Simulation summary

crystal	symmetry	system	theory	remark	result
Cs3AsSe4	Pnma, No. 62	-	r²SCAN+rVV10	-	nearest neighbours (As–Se) 2.32 Å; nearest neighbours (Cs–Se) 3.50 Å
Rb2CoO3	Cmce	-	r²SCAN+U	-	electrons per atom (filled shells, Rb 4p) 6.0; band centre from the valence band top (filled shells, Rb 4p) -9.59 eV; electrons per atom (filled shells, Co 3d) 6.8; band centre from the valence band top (filled shells, Co 3d) -4.77 eV; electrons per atom (filled shells, O 2p) 5.1; band centre from the valence band top (filled shells, O 2p) -1.88 eV
BaBi3	Pm-3m, No. 221	(111)-oriented surface, terminated by BaBi3 over BaBi3	r²SCAN+rVV10	-	tensile surface stress averaged over directions 0.0 N/m
SrLa2Ru	P-3m1	-	DFT-r2SCAN	-	wavelength (dip in reflectance) 430 nm; reflectance (dip in reflectance) 44 %
Al(110)/Cu2ZnSiS4(010) interface	-	-	r²SCAN+rVV10	this method failed a lab check: work of separation	work of separation 0.829 J/m²
CrCoIr2	Pmm2, No. 25	-	DFT-r2SCAN	-	field gradient Vzz (Cr) 0.77 ×10²¹ V/m²; field gradient's asymmetry (Cr) 0.32; quadrupole coupling size (Cr) 2.81 MHz; highest NQR line (Cr) 1.43 MHz; field gradient's asymmetry (Co) 0.83
RbTl2TmCl6	R-3, No. 148	-	r²SCAN+rVV10	-	mean electron effective mass 0.95 electron masses
ZnInGaSe4	I-4	(103) surface	DFT-r2SCAN	-	surface energy 0.53 J/m²
CaAu6Zn6	Immm, No. 71	-	DFT-r2SCAN	-	states at the Fermi level 0.27 per eV per atom
NdPt2(100)/SrSnO3(010) interface	-	-	r²SCAN+rVV10	-	shortest distance across 2.36 Å; interface dipole -0.0724 eV
ScPt2Ge	Cmcm, No. 63	-	DFT-r2SCAN	-	elastic constant (C44) 64.7 GPa; elastic constant (C55) 76.7 GPa; elastic constant (C66) 83.9 GPa
Pd8In	-	slab cut parallel to the (110) plane, ~12 Å slab cut parallel to the {100} planes of the cubic parent structure	DFT-r2SCAN	-	work function 4.96 eV